DFT results

DFT-PBE run on indium nitride [P6_3/mmc, no. 194] finished: cell volume V = 53.78 Å³, number of formula units Z = 2